When La2RuRh3As4 in P-4m2 is calculated with r2SCAN meta-GGA, the unscreened Drude plasma energy is 3.21 eV, the smallest eigenvalue of the unscreened plasma frequency tensor is 1.81 eV, the lowest plasmon energy is 16.83 eV, the total solar absorptance of an opaque surface is 48 %, the T$_{vis}$ of a 10 nm film is 29 % and the hyperbolic spectral bandwidth Δ(ħω) is 0.00 eV. When La3Ni2Zn4 in C2/m is calculated with r2SCAN meta-GGA, the unscreened Drude plasma energy is 3.98 eV, the smallest eigenvalue of the unscreened plasma frequency tensor is 3.44 eV, the lowest plasmon energy is 12.28 eV, the LSPR quality factor −ε′/ε″ (λ = 633 nm) is 0.50, the total solar absorptance of an opaque surface is 32 % and the T$_{vis}$ of a 10 nm film is 28 %. We ran r2SCAN meta-GGA on Sc6GeP2S3 in C2/m and found that its unscreened Drude plasma energy is 4.27 eV, its smallest eigenvalue of the unscreened plasma frequency tensor is 4.09 eV, its lowest plasmon energy is 18.28 eV, its total solar absorptance of an opaque surface is 59 %, its T$_{vis}$ of a 10 nm film is 43 % and its hyperbolic spectral bandwidth Δ(ħω) is 0.00 eV. We ran r2SCAN meta-GGA on tetragonal Zn$_{5}$Ga$_{2}$ in I4/mmm, tetragonal and found that its unscreened Drude plasma energy is 10.15 eV, its smallest eigenvalue of the unscreened plasma frequency tensor is 9.04 eV, its lowest plasmon energy is 12.91 eV, its LSPR quality factor −ε′/ε″ (λ = 633 nm) is 1.8, its total solar absorptance of an opaque surface is 10 % and its T$_{vis}$ of a 10 nm film is 10 %. We ran r2SCAN meta-GGA on monoclinic CuAu$_{2}$Te$_{4}$ in C2/m, monoclinic and found that its unscreened Drude plasma energy is 6.30 eV, its smallest eigenvalue of the unscreened plasma frequency tensor is 5.79 eV, its lowest plasmon energy is 15.49 eV, its LSPR quality factor −ε′/ε″ (λ = 633 nm) is 2.0, its total solar absorptance of an opaque surface is 23 % and its T$_{vis}$ of a 10 nm film is 40 %. We ran r2SCAN meta-GGA on ThCr2Si2-type PrCo2P2 and found that its unscreened Drude plasma energy is 4.42 eV, its smallest eigenvalue of the unscreened plasma frequency tensor is 4.26 eV, its lowest plasmon energy is 17.42 eV, its total solar absorptance of an opaque surface is 47 %, its T$_{vis}$ of a 10 nm film is 36 % and its hyperbolic spectral bandwidth Δ(ħω) is 0.00 eV. When trigonal Sc$_{3}$ZrC$_{2}$Te$_{2}$ in P3m1, trigonal is calculated with r2SCAN meta-GGA, the unscreened Drude plasma energy is 3.01 eV, the smallest eigenvalue of the unscreened plasma frequency tensor is 1.04 eV, the lowest plasmon energy is 0.92 eV, the optical transparency window width ΔE above the plasmon is 0.00 eV, the total solar absorptance of an opaque surface is 59 % and the T$_{vis}$ of a 10 nm film is 36 %. When orthorhombic RhAuZn$_{4}$ in Immm, orthorhombic is calculated with r2SCAN meta-GGA, the unscreened Drude plasma energy is 5.20 eV, the smallest eigenvalue of the unscreened plasma frequency tensor is 4.19 eV, the lowest plasmon energy is 14.11 eV, the LSPR quality factor −ε′/ε″ (λ = 633 nm) is 0.20 and the total solar absorptance of an opaque surface is 40 %. We ran r2SCAN meta-GGA on RhPd2Sn4 in R-3m and found that its unscreened Drude plasma energy is 6.22 eV, its smallest eigenvalue of the unscreened plasma frequency tensor is 4.53 eV, its lowest plasmon energy is 14.38 eV, its LSPR quality factor −ε′/ε″ (λ = 633 nm) is 0.06, its total solar absorptance of an opaque surface is 36 % and its T$_{vis}$ of a 10 nm film is 23 %. When tetragonal IrZnSn in P4/nmm, tetragonal is calculated with r2SCAN meta-GGA, the unscreened Drude plasma energy is 5.03 eV, the lowest plasmon energy is 15.18 eV, the total solar absorptance of an opaque surface is 53 %, the T$_{vis}$ of a 10 nm film is 27 %, the hyperbolic spectral bandwidth Δ(ħω) is 0.00 eV and the average interband contribution to Im(ε) in the 800–2500 nm range is 5.1. We ran r2SCAN meta-GGA on orthorhombic Th$_{3}$Pt$_{4}$Al$_{4}$ in Immm, orthorhombic and found that its unscreened Drude plasma energy is 3.55 eV, its smallest eigenvalue of the unscreened plasma frequency tensor is 3.06 eV, its lowest plasmon energy is 15.40 eV, its total solar absorptance of an opaque surface is 43 %, its T$_{vis}$ of a 10 nm film is 25 % and its hyperbolic spectral bandwidth Δ(ħω) is 0.00 eV. We ran r2SCAN meta-GGA on ScRuAl3 in Pm-3m and found that its unscreened Drude plasma energy is 3.71 eV, its lowest plasmon energy is 17.42 eV, its total solar absorptance of an opaque surface is 49 %, its T$_{vis}$ of a 10 nm film is 26 % and its average interband contribution to Im(ε) in the 800–2500 nm range is 18. When tetragonal CrZn$_{2}$Al in P4/mmm, tetragonal is calculated with r2SCAN meta-GGA, the unscreened Drude plasma energy is 4.81 eV, the smallest eigenvalue of the unscreened plasma frequency tensor is 3.32 eV, the lowest plasmon energy is 15.00 eV, the total solar absorptance of an opaque surface is 41 %, the T$_{vis}$ of a 10 nm film is 20 % and the hyperbolic spectral bandwidth Δ(ħω) is 0.00 eV. When La2Cu5Au5 in Pmmm is calculated with r2SCAN meta-GGA, the unscreened Drude plasma energy is 4.98 eV, the smallest eigenvalue of the unscreened plasma frequency tensor is 3.85 eV, the LSPR quality factor −ε′/ε″ (λ = 633 nm) is 0.45, the total solar absorptance of an opaque surface is 35 %, the T$_{vis}$ of a 10 nm film is 40 % and the hyperbolic spectral bandwidth Δ(ħω) is 0.00 eV. We ran r2SCAN meta-GGA on tetragonal SmTiGe in I4/mmm, tetragonal and found that its unscreened Drude plasma energy is 2.52 eV, its smallest eigenvalue of the unscreened plasma frequency tensor is 1.76 eV, its lowest plasmon energy is 15.20 eV, its total solar absorptance of an opaque surface is 53 %, its T$_{vis}$ of a 10 nm film is 29 % and its hyperbolic spectral bandwidth Δ(ħω) is 0.00 eV. We ran r2SCAN meta-GGA on tetragonal ScPd$_{5}$Ga$_{2}$ in I4/mmm, tetragonal and found that its unscreened Drude plasma energy is 3.84 eV, its smallest eigenvalue of the unscreened plasma frequency tensor is 3.13 eV, its total solar absorptance of an opaque surface is 44 %, its T$_{vis}$ of a 10 nm film is 19 %, its hyperbolic spectral bandwidth Δ(ħω) is 0.00 eV and its average interband contribution to Im(ε) in the 800–2500 nm range is 31. When orthorhombic SrLaPt in Pmmn, orthorhombic is calculated with r2SCAN+rVV10, the unscreened Drude plasma energy is 3.23 eV, the smallest eigenvalue of the unscreened plasma frequency tensor is 2.58 eV, the lowest plasmon energy is 10.70 eV, the LSPR quality factor −ε′/ε″ (λ = 633 nm) is 0.60, the total solar absorptance of an opaque surface is 42 % and the T$_{vis}$ of a 10 nm film is 48 %. When Y2Ru2Zn in Immm is calculated with r2SCAN meta-GGA, the unscreened Drude plasma energy is 4.55 eV, the smallest eigenvalue of the unscreened plasma frequency tensor is 3.46 eV, the lowest plasmon energy is 13.20 eV, the LSPR quality factor −ε′/ε″ (λ = 633 nm) is 0.00, the total solar absorptance of an opaque surface is 42 % and the T$_{vis}$ of a 10 nm film is 27 %. We ran r2SCAN meta-GGA on monoclinic RhIr$_{2}$Sn$_{4}$ in C2/m, monoclinic and found that its unscreened Drude plasma energy is 4.16 eV, its smallest eigenvalue of the unscreened plasma frequency tensor is 2.80 eV, its lowest plasmon energy is 15.86 eV, its total solar absorptance of an opaque surface is 48 %, its T$_{vis}$ of a 10 nm film is 29 % and its hyperbolic spectral bandwidth Δ(ħω) is 0.00 eV. We ran r2SCAN+rVV10 on Y2MgSb4 in P-4m2 and found that its unscreened Drude plasma energy is 3.75 eV, its smallest eigenvalue of the unscreened plasma frequency tensor is 0.72 eV, its lowest plasmon energy is 14.72 eV, its total solar absorptance of an opaque surface is 51 %, its T$_{vis}$ of a 10 nm film is 33 % and its hyperbolic spectral bandwidth Δ(ħω) is 0.93 eV. We ran r2SCAN meta-GGA on tetragonal Sc$_{5}$Zr$_{4}$Zn in P4/mmm, tetragonal and found that its unscreened Drude plasma energy is 2.73 eV, its smallest eigenvalue of the unscreened plasma frequency tensor is 1.57 eV, its lowest plasmon energy is 14.71 eV, its LSPR quality factor −ε′/ε″ (λ = 633 nm) is 0.13, its total solar absorptance of an opaque surface is 40 % and its T$_{vis}$ of a 10 nm film is 28 %. We ran r2SCAN meta-GGA on Mg6Ag2In in Immm and found that its unscreened Drude plasma energy is 4.88 eV, its smallest eigenvalue of the unscreened plasma frequency tensor is 4.63 eV, its lowest plasmon energy is 10.14 eV, its LSPR quality factor −ε′/ε″ (λ = 633 nm) is 1.7, its total solar absorptance of an opaque surface is 17 % and its T$_{vis}$ of a 10 nm film is 21 %. When Ti2TaAuC in P4/mmm is calculated with r2SCAN meta-GGA, the unscreened Drude plasma energy is 2.93 eV, the smallest eigenvalue of the unscreened plasma frequency tensor is 2.64 eV, the lowest plasmon energy is 9.49 eV, the total solar absorptance of an opaque surface is 49 %, the T$_{vis}$ of a 10 nm film is 18 % and the hyperbolic spectral bandwidth Δ(ħω) is 0.00 eV. When cubic CeSb in Fm-3m, cubic is calculated with r2SCAN+rVV10, the unscreened Drude plasma energy is 1.18 eV, the lowest plasmon energy is 9.71 eV, the total solar absorptance of an opaque surface is 61 %, the T$_{vis}$ of a 10 nm film is 35 % and the average interband contribution to Im(ε) in the 800–2500 nm range is 8.3. We ran r2SCAN meta-GGA on BaV2As2 in I4/mmm and found that its unscreened Drude plasma energy is 2.73 eV, its smallest eigenvalue of the unscreened plasma frequency tensor is 1.79 eV, its lowest plasmon energy is 11.64 eV, its total solar absorptance of an opaque surface is 62 %, its T$_{vis}$ of a 10 nm film is 47 % and its hyperbolic spectral bandwidth Δ(ħω) is 0.00 eV. When tetragonal Ca$_{2}$Pd$_{3}$AuGa$_{4}$ in P-4m2, tetragonal is calculated with r2SCAN meta-GGA, the unscreened Drude plasma energy is 5.29 eV, the smallest eigenvalue of the unscreened plasma frequency tensor is 4.35 eV, the lowest plasmon energy is 11.61 eV, the LSPR quality factor −ε′/ε″ (λ = 633 nm) is 1.4, the total solar absorptance of an opaque surface is 24 % and the T$_{vis}$ of a 10 nm film is 39 %. We ran r2SCAN meta-GGA on Fe2Ni3 in C2/m and found that its unscreened Drude plasma energy is 6.36 eV, its smallest eigenvalue of the unscreened plasma frequency tensor is 6.21 eV, its lowest plasmon energy is 11.79 eV, its LSPR quality factor −ε′/ε″ (λ = 633 nm) is 0.19, its total solar absorptance of an opaque surface is 33 % and its T$_{vis}$ of a 10 nm film is 17 %. When Ba2GaAl4Ge3 in P-4m2 is calculated with r2SCAN meta-GGA, the unscreened Drude plasma energy is 5.00 eV, the smallest eigenvalue of the unscreened plasma frequency tensor is 1.38 eV, the lowest plasmon energy is 12.58 eV, the total solar absorptance of an opaque surface is 40 %, the T$_{vis}$ of a 10 nm film is 19 % and the hyperbolic spectral bandwidth Δ(ħω) is 0.23 eV. When tetragonal ScIr$_{3}$ in I4/mmm, tetragonal is calculated with r2SCAN meta-GGA, the unscreened Drude plasma energy is 4.71 eV, the smallest eigenvalue of the unscreened plasma frequency tensor is 3.15 eV, the lowest plasmon energy is 13.20 eV, the LSPR quality factor −ε′/ε″ (λ = 633 nm) is 0.20, the total solar absorptance of an opaque surface is 34 % and the T$_{vis}$ of a 10 nm film is 16 %. We ran r2SCAN meta-GGA on CaZrIr in P4/nmm and found that its unscreened Drude plasma energy is 3.21 eV, its smallest eigenvalue of the unscreened plasma frequency tensor is 1.96 eV, its lowest plasmon energy is 12.56 eV, its LSPR quality factor −ε′/ε″ (λ = 633 nm) is 0.10, its total solar absorptance of an opaque surface is 52 % and its T$_{vis}$ of a 10 nm film is 41 %. When hexagonal SrPd$_{3}$In$_{3}$ in P6$_{3}$/m, hexagonal is calculated with r2SCAN meta-GGA, the unscreened Drude plasma energy is 3.67 eV, the smallest eigenvalue of the unscreened plasma frequency tensor is 2.42 eV, the lowest plasmon energy is 7.74 eV, the LSPR quality factor −ε′/ε″ (λ = 633 nm) is 0.75, the total solar absorptance of an opaque surface is 33 % and the T$_{vis}$ of a 10 nm film is 33 %. When monoclinic Ca$_{5}$YS$_{6}$ in C2/m, monoclinic is calculated with r2SCAN meta-GGA, the unscreened Drude plasma energy is 2.96 eV, the smallest eigenvalue of the unscreened plasma frequency tensor is 2.91 eV, the lowest plasmon energy is 1.35 eV, the optical transparency window width ΔE above the plasmon is 2.60 eV, the total solar absorptance of an opaque surface is 71 % and the T$_{vis}$ of a 10 nm film is 96 %.